Calculated properties

P63/mmc Re(10-10) on P-4m2 InGaP2(001) [zincblende (100)] was studied in r2SCAN+rVV10 with HSE06 band edges (remark: this method failed a lab check: a barrier's change between two metals on one substrate), where its n-type Schottky barrier equals 0.75 eV and its p-type Schottky barrier equals 1.03 eV.
Within r2SCAN with hybrid band edges, an amorphous Sc2O3/GaP stack (remark: a learned potential made the glass; this method failed its lab check) is found to have an electron injection barrier of 1.302 eV and a hole injection barrier of 2.238 eV.